Simulation summary

## C14H14CuN4O8 (space group P-1)
r2SCAN+rVV10 results
electric field gradient Vzz at Cu: -4.61 ×10²¹ V/m²
EFG asymmetry (Cu): 0.11
magnitude of the Cu quadrupole coupling constant: 24.5 MHz
highest Cu NQR frequency: 12.3 MHz

## Hf2CrPt9 (space group P4/mmm)
DFT-r2SCAN results
EFG asymmetry (Hf): 0.00
electric field gradient Vzz at Cr: -2.25 ×10²¹ V/m²
EFG asymmetry (Cr): 0.00